At the GGA-PBEsol level, V5Ru [Cmmm] (+0.75% biaxial strain in the (100) plane) shows a softest optical mode frequency at q = 0 (negative if unstable) of 211.9 1/cm.

At the r2SCAN+D3(BJ)-ATM level, C18H16N2O4 [P-1] (at 1.5 GPa) (remark: doubtful) shows an average electron effective mass of 2.83 mₑ.

According to r2SCAN shifted to the HSE06 gap, lutetium tantalate (LuTaO4) [I41/a] has a photon energy hν at the 1 per micron onset of direct absorption of 6.29 eV, a calculated E_onset − Eg of 0.25 eV, a photon energy hν at the 10 per micron onset of direct absorption of 6.40 eV, a direct-transition absorption coefficient α(589 nm) of 0.00 per μm and a photovoltaic efficiency limit of a 0.5 μm film from direct optical transitions of 0.0 %.

At the r²SCAN level, Fe3Rh4Ir2 [C2/m] shows a ρ_calc of 13.2 g cm⁻³.

According to r²SCAN, Rh4Sn3As [Pm] has a spectral reflectance R(λ) at 450 nm of 46 %, a spectral reflectance R(λ) at 550 nm of 52 %, a spectral reflectance R(λ) at 633 nm of 53 % and a spectral reflectance R(λ) at 650 nm of 52 %.

According to r2SCAN+rVV10, Na2LiAgI4 [Pmn21] has a mean Bader basin volume V_Bader of Na of 11.1 Å^3, a mean Bader basin volume V_Bader of Li of 4.1 Å^3, a mean Bader basin volume V_Bader of Ag of 25.7 Å^3 and a mean Bader basin volume V_Bader of I of 59.6 Å^3.

According to r²SCAN, Zr3Co2Au [P4/mmm] (remark: metallic, and in good metals electrons carry most of the heat) has a Pugh's ductility index (B/G) of 2.70, a longitudinal wave speed cL of 4.70 km s⁻¹, a shear sound velocity of 2.34 km s⁻¹, a Debye velocity of 2.63 km s⁻¹, a characteristic Debye temperature Θ of 300 K and a minimum lattice thermal conductivity of 0.77 W/mK.

According to r2SCAN+D4, C7H7N2SBr [C2/c] has a modulus of rigidity (G) of 4 GPa and a Young's modulus E of 12 GPa.

According to PET-MAD-S 1.6 (machine-learned potential), CdZnSi2As4 [I-4] (+2% biaxial strain in the (100) plane, other dimensions held) has a softest optical mode frequency at q = 0 (negative if unstable) of 66.58 1/cm.

According to r²SCAN, the (100) facet of CaSc4Pd5 [P4/mmm] (top layer 5 Pd, then CaSc4) has a workfunction of 4.5 eV.

According to r²SCAN, the (0001) facet of LaPt2In [P63/mmc] (top layer La, then Pt and, on the other side, top layer Pt, then In) has an average surface energy of the two slab faces of 1.16 J/m^2 and a mean tensile surface stress τ (in-plane average) of 0.4 N/m.

According to r²SCAN, Y2NiPd3Al4 [P-4m2] has an absorption cross section per unit volume of a small sphere in water from 400 to 700 nm of 32 μm²/μm³ and an absorption cross section per unit volume of a small sphere in water from 700 to 1350 nm of 4.8 μm²/μm³.

At the r2SCAN+U level, Na2Co(CO3)(SO4) [P21] shows a magnetic moment of 0.0 μB per atom.

According to HSE, As on Si's site next to As on Si's site in alpha-quartz SiO2 [P3221] (remark: the host may rearrange around As_Si–As_Si(0)) has an E_bind (> 0 is attractive) for (As_Si-As_Si)^× from As_Si′ + As_Si^• of 2.00 eV.

According to r²SCAN, Hf2Co3Si4 [Cmce] has a closest Co–Si contact distance of 2.28 Å and a closest Hf–Si contact distance of 2.74 Å.

At the r2SCAN+rVV10 level, Y6TiBi2 [P-62m] shows a plasma frequency ωp of 1.53 eV, a square root of the mean-square Fermi velocity of 1.86 ×10⁵ m/s, an electrical resistivity times electron MFP of 42.1 ×10⁻¹⁶ Ω m², a lowest plasma frequency ωp of 1.21 eV, a maximum plasma energy ħω_p of 2.02 eV and a ρλ along the most favorable axis of 24.9 ×10⁻¹⁶ Ω m².

According to GGA-PBEsol, RbMnCl3 [Pm-3m] has a θD from the mean sound velocity of 275.3 K.

At the r²SCAN level, Pb2Cd6Se4Te3S [Fmm2] shows a volume per atom of 33 A^3/atom.

According to r²SCAN, Ca2PdAlO6 [P21/c] has an unscreened intraband plasma energy of 1.63 eV, a solar absorptance of an opaque sample of 76 %, a daylight transmission at 10 nm thickness of 68 %, a width of the hyperbolic region of 0.00 eV and an avg. Im ε_inter for λ from 800 to 2500 nm of 1.9.

At the r2SCAN+rVV10 level, NaErMgCl6 [P-31c] shows an average electron effective mass of 2.50 mₑ.

At the SevenNet-0 (machine-learned potential) level, NbVCrAl [Ama2] shows a VRH shear modulus G of 52.43 GPa, an E_VRH of 143.4 GPa, a highest phonon frequency at q = 0 for the cell used in the calculation of 315.0 1/cm, a Poisson's ratio (Hill) of 0.367, a longitudinal acoustic velocity (polycrystalline average) of 6.304 km s⁻¹ and an isotropic aggregate VS of 2.887 km s⁻¹.

At the r²SCAN level, Ba2Rh3PdSn4 [P-4m2] shows an interband ε2 at 0.5 eV of 70, an interband ε2 at 0.75 eV of 52, an interband ε2 at 1 eV of 32, an interband ε2 at 1.25 eV of 22, an interband ε2 at 1.5 eV of 15 and an interband ε2 at 2 eV of 10.

At the r²SCAN level, LiLaPaN3 [Cmcm] shows an energy above the convex hull of 38 meV atom⁻¹, an atomisation energy per atom of 5.92 eV per atom, a ρ_calc of 8.06 g cm⁻³ and a ΔHf (incl. SOC) of -1.560 eV per atom.

According to r²SCAN, a self-localized electron in orthorhombic perovskite strontium zirconium oxide [Pnma] (remark: no self-trapped carrier was found) has a self-trapping energy EST of 0.00 eV.

At the HSE level, BaAg2SnS2Se2 [C2] shows a softest optical mode frequency at q = 0 (negative if unstable) of 37.39 1/cm.

At the r²SCAN level, Mg3Au4Al2 [C2/m] shows an Au 5d partial density of states at the Fermi level per eV per Au atom of 0.057 and an Al 3p partial density of states at the Fermi level per eV per Al atom of 0.40.

At the r²SCAN level, KGaAsH [P3m1] shows an energy offset between the first and second valence bands of 0.00 eV.

At the r2SCAN+U level, CaAgCrCl6 [P-31c] shows an average electron effective mass of 3.00 mₑ.

According to PBEsol+DMFT, Co3Sn4 [R-3m] has a largest lasting magnetic moment of any d shell in the paramagnetic regime of 0.462 μB, a max. instantaneous d moment of 1.380 μB and a mass enhancement factor of 1.550.

According to HSE, the (010) facet of Sr4PtZr3O12 [P-1] (top layer O, then O and SrO, from the bulk band edges) has a surface electron affinity (EA) of 3.2 eV.

At the r2SCAN+rVV10 level, a Pd(111) coating on β-gallia-structured Al2O3(100) (remark: this method failed a lab check: a work of adhesion's change between two substrates) shows a work of separation of 0.80 J/m^2, a work of adhesion Wad (at most 2γ_metal) of 0.80 J/m^2 and a Young contact angle θY of 125 °. Measurements on Pd on Al2O3 (α) find a work of adhesion of 1.52 J/m² ((0001) face, liquid metal, in vacuum, sessile drop contact angle).

At the GGA-PBEsol level, molybdenum antimonide (Mo3Sb7) [Im-3m] shows a magnetic moment of 0.0 μB per atom.